crystal & symmetry & case & method & remark & ΔE relative to the C2 ordered structure (73% unlike pairs) [meV atom⁻¹] \\
\hline
ordered CsMgZn$_3$As$_{1.5}$P$_{1.5}$ & Fmm2 & Fmm2 order with 47% unlike pairs & WC & doubtful: it includes the strain energy of another functional's geometry & 1.528 \\